First-principles data

Au1 Mg1 O6 Pt2 [Cmmm, No. 65] by DFT-r2SCAN → elastic constant (C11) 300 GPa, elastic constant (C12) 126 GPa, elastic constant (C13) 143 GPa, elastic constant (C22) 306 GPa, elastic constant (C23) 159 GPa, elastic constant (C33) 292 GPa